optB86b-vdW gives Ca2Na2N (space group P-3m1) a unit cell volume of 140.3 Å³, a number of atoms in the cell of 5 and a volume per atom of 28.07 Å³. MEAM (force field) predicts that Pt3Mo (space group P63/mmc) has a volume of the unit cell of 118.6 Å³ and a number of formula units Z of 2.